DFT results

With r2SCAN meta-GGA, we obtain for LaZn3As3 (P63/mmc) a principal EFG component Vzz at the La site of 3.26 ×10²¹ V/m², a La quadrupolar asymmetry parameter ηQ of 0.00, an absolute value of eQV_zz/h at the lanthanum nucleus of 16.2 MHz and a position of the highest-frequency peak in the lanthanum NQR spectrum of 3.48 MHz.

Calculations on KCd(CO3)F (P-6c2) with r2SCAN meta-GGA yield a principal EFG component Vzz at the K site of -2.15 ×10²¹ V/m², a K quadrupolar asymmetry parameter ηQ of 0.00, an absolute value of eQV_zz/h at the potassium nucleus of 3.13 MHz, a position of the highest-frequency peak in the potassium NQR spectrum of 1.57 MHz, a principal EFG component Vzz at the Cd site of -0.095 ×10²¹ V/m² and a Cd quadrupolar asymmetry parameter ηQ of 0.00.